Calculated properties

formula, symmetry, functional, result, expt.
Br2Cs2I2Pb, #139, r²SCAN+rVV10, energy above hull (E_hull) 14 meV atom⁻¹; cohesive energy of the solid 3.00 eV atom⁻¹; ρ 4.52 g/cm3; formation energy E_f calculated with spin–orbit coupling (SOC) -1.458 eV atom⁻¹, -
LaNa3P2, #164, r²SCAN, energy above hull (E_hull) 60 meV atom⁻¹; cohesive energy of the solid 3.18 eV atom⁻¹; ρ 3.33 g/cm3, -
As4Ba3Sb2Sr3, #189, r²SCAN+rVV10, energy above hull (E_hull) 14 meV atom⁻¹; cohesive energy of the solid 3.79 eV atom⁻¹; ρ 4.77 g/cm3; formation energy E_f calculated with spin–orbit coupling (SOC) -1.263 eV atom⁻¹, -
I5MnTl2, #1, r²SCAN+U+rVV10, energy above hull (E_hull) 98 meV atom⁻¹; ρ 5.87 g/cm3; formation energy E_f calculated with spin–orbit coupling (SOC) -0.547 eV atom⁻¹, -
CrF6Li2Mn, #1, r²SCAN+U, energy above hull (E_hull) 54 meV atom⁻¹; ρ 3.45 g/cm3, -
CoP2O6 (cobalt metaphosphate), #15, r²SCAN+U, energy above hull (E_hull) 0.0 meV atom⁻¹; ρ 3.36 g/cm3, -
CaGa3O7Y, #35, r²SCAN, energy above hull (E_hull) 57 meV atom⁻¹; cohesive energy of the solid 5.54 eV atom⁻¹; ρ 4.71 g/cm3, -
rozenite (FeSO4·4H2O), -, r²SCAN+U+rVV10, energy above hull (E_hull) 0.0 meV atom⁻¹; ρ 2.40 g/cm3, "density = 2.29 g/cm³ (rozenite, calculated from unit cell, X-ray)"